1. Ba3NbTi2O9 (space group P-3m1), neutral oxygen vacancy defect (next to 1 Nb and 1 Ti), pure-element reservoirs, 30-atom supercell: r²SCAN ΔEf 6.61 eV
2. Ga4AlAsSb4 (space group Cm), neutral gallium vacancy defect (site 4 of 4), pure-element reservoirs, 30-atom supercell: PET-OMAD-S (machine-learned potential) ΔEf 1.98 eV
3. La2Au3Al4Si2 (space group Cmmm), neutral B interstitial, 33-atom cell, from the pure elements: MACE-MPA-0 (machine-learned potential) ΔEf 1.42 eV
4. Bi3NbO7 (space group C2221), neutral niobium vacancy defect, pure-element reservoirs, 44-atom supercell: HSE (remark: doubtful: it includes the strain energy of another functional's geometry) ΔEf 13.45 eV
5. Al8As7Sb (space group Cm), neutral arsenic vacancy defect (site 1 of 7), pure-element reservoirs, 48-atom supercell: HSE (remark: doubtful: it includes the strain energy of another functional's geometry) ΔEf 4.47 eV
6. GaAlS3, neutral sulfur vacancy defect (next to 2 Al and 1 Ga) in a sheet, pure-element reservoirs, 20-atom supercell: HSE ΔEf 2.68 eV
7. MoRuIrO6 (space group P3m1), neutral hydrogen in an interstitial position, pure-element reservoirs, 36-atom supercell: MS-PBEl (remark: doubtful: it includes the strain energy of another functional's geometry) ΔEf 1.37 eV
8. CaPt3Cu2 (space group P6/mmm), neutral copper vacancy defect, pure-element reservoirs, 36-atom supercell: r²SCAN+D3(BJ) ΔEf 1.04 eV